DFT results

We ran r²SCAN on MgAl2SiP4 in P-42m and found that its computed electronic band gap is 1.36 eV.

When tetragonal Al2CuLiSe4 in I-4, tetragonal is calculated with HSE06, the computed electronic band gap is 3.01 eV.

When trigonal Mg4Bi2O9 in P-3c1, trigonal is calculated with r²SCAN, the computed electronic band gap is 1.85 eV.

When Tl2Ni2O5 in P4/mmm is calculated with r²SCAN+U, the computed electronic band gap is 0.00 eV.

We ran HSE06 on orthorhombic CuSbSe in Pmn2_1, orthorhombic and found that its computed electronic band gap is 0.00 eV.

When tetragonal MnNb2 in I4/mcm, tetragonal is calculated with HSE06, the computed electronic band gap is 0.00 eV.

We ran HSE06 on cubic Tl2O3 in Ia-3, cubic (r²SCAN-relaxed geometry) and found that its computed electronic band gap is 0.23 eV. Experiment gives it a band gap of 1.4 eV (degenerate n-type).

We ran HSE06 on monoclinic Ga2Se5 in C2/m, monoclinic and found that its computed electronic band gap is 1.86 eV.